Calculated properties

formula  symmetry  theory  result
B4 Ir4 Mg1  P4$_2$/nmc, no. 137  r2SCAN meta-GGA  interband ε2 (3 eV) 19; interband ε2 (5 eV) 8.0
Bi1 Pd6 Se1  R$\bar{3}$m, no. 166  r2SCAN meta-GGA  interband ε2 (0.5 eV) 77; interband ε2 (0.75 eV) 48; interband ε2 (1 eV) 40; interband ε2 (1.25 eV) 25; interband ε2 (1.5 eV) 20; interband ε2 (2 eV) 20
Au4 Cu1 La1 Mg2  R$\bar{3}$m, no. 166  r2SCAN meta-GGA  interband ε2 (3 eV) 11; interband ε2 (5 eV) 4.6
Zr2Rh3Ir3  Pmmm  r2SCAN meta-GGA  interband ε2 (3 eV) 21; interband ε2 (5 eV) 12
ScSb  Pm-3m  r2SCAN meta-GGA  interband ε2 (3 eV) 16; interband ε2 (5 eV) 11
Cu3 Si2 Zr1  C2/m, no. 12  r2SCAN meta-GGA  interband ε2 (3 eV) 16; interband ε2 (5 eV) 9.8
Co7 Fe1  Fmmm, no. 69  r2SCAN meta-GGA  interband ε2 (0.5 eV) 54; interband ε2 (0.75 eV) 38; interband ε2 (1 eV) 26; interband ε2 (1.25 eV) 22; interband ε2 (1.5 eV) 22; interband ε2 (2 eV) 22
In2 Ni2 Y1  P4/nmm, no. 129  r2SCAN meta-GGA  interband ε2 (0.5 eV) 70; interband ε2 (0.75 eV) 36; interband ε2 (1 eV) 22; interband ε2 (1.25 eV) 13; interband ε2 (1.5 eV) 18; interband ε2 (2 eV) 10
Sc3Rh4P4  Immm  r2SCAN meta-GGA  interband ε2 (0.5 eV) 34; interband ε2 (0.75 eV) 23; interband ε2 (1 eV) 18; interband ε2 (1.25 eV) 19; interband ε2 (1.5 eV) 18; interband ε2 (2 eV) 18
Nb3ZnN  Cmcm  r2SCAN meta-GGA  interband ε2 (3 eV) 17; interband ε2 (5 eV) 9.2
Au2 In1 Tm2  P4/mbm, no. 127  r2SCAN meta-GGA  interband ε2 (0.5 eV) 57; interband ε2 (0.75 eV) 53; interband ε2 (1 eV) 43; interband ε2 (1.25 eV) 31; interband ε2 (1.5 eV) 22; interband ε2 (2 eV) 16
La2PtAgGe4  Amm2  r2SCAN meta-GGA  interband ε2 (3 eV) 14; interband ε2 (5 eV) 7.9
Fe1 Ni1 Ru1 Ta1  Pmmm, no. 47  r2SCAN meta-GGA  interband ε2 (3 eV) 25; interband ε2 (5 eV) 11
Ge1 Nb1  P2$_1$3, no. 198  r2SCAN meta-GGA  interband ε2 (3 eV) 14; interband ε2 (5 eV) 12
Au4 Ga1 La2 Si3  P$\bar{4}$m2, no. 115  r2SCAN meta-GGA  interband ε2 (0.5 eV) 43; interband ε2 (0.75 eV) 26; interband ε2 (1 eV) 20; interband ε2 (1.25 eV) 14; interband ε2 (1.5 eV) 13; interband ε2 (2 eV) 18
Ga2 La1 Ni2  I4/mmm, no. 139  r2SCAN meta-GGA  interband ε2 (3 eV) 12; interband ε2 (5 eV) 8.5
CrMn2CoN  P4/mmm  r2SCAN meta-GGA  interband ε2 (0.5 eV) 21; interband ε2 (0.75 eV) 26; interband ε2 (1 eV) 22; interband ε2 (1.25 eV) 19; interband ε2 (1.5 eV) 19; interband ε2 (2 eV) 18
Cu2 Pd1 Te4  Imma, no. 74  r2SCAN meta-GGA  interband ε2 (3 eV) 4.1; interband ε2 (5 eV) 7.1
Cu1 Fe1 O1  P4/nmm, no. 129  r2SCAN meta-GGA  interband ε2 (3 eV) 8.8; interband ε2 (5 eV) 5.4
Ag1 Ga1 Ge2 Sr1  I$\bar{4}$m2, no. 119  r2SCAN meta-GGA  interband ε2 (0.5 eV) 50; interband ε2 (0.75 eV) 45; interband ε2 (1 eV) 23; interband ε2 (1.25 eV) 24; interband ε2 (1.5 eV) 19; interband ε2 (2 eV) 22
In1 Pd3 Zr2  P$\bar{3}$m1, no. 164  r2SCAN meta-GGA  interband ε2 (3 eV) 11; interband ε2 (5 eV) 13
La2IrAu3Ge4  P4mm  r2SCAN meta-GGA  interband ε2 (0.5 eV) 66; interband ε2 (0.75 eV) 42; interband ε2 (1 eV) 21; interband ε2 (1.25 eV) 18; interband ε2 (1.5 eV) 19; interband ε2 (2 eV) 14
P1 Pd5  C2/m, no. 12  r2SCAN meta-GGA  interband ε2 (0.5 eV) 67; interband ε2 (0.75 eV) 40; interband ε2 (1 eV) 36; interband ε2 (1.25 eV) 33; interband ε2 (1.5 eV) 25; interband ε2 (2 eV) 16
Al1 Ta1 Ti2  Cmcm, no. 63  r2SCAN meta-GGA  interband ε2 (3 eV) 18; interband ε2 (5 eV) 8.0